Calculated properties

crystal, space group, functional, lowest polar phonon frequency [cm⁻¹]
Mn₅V₄O₁₂, "C2/c, no. 15", derived from displacements and Berry phases for the dielectric response (r2SCAN+U), 168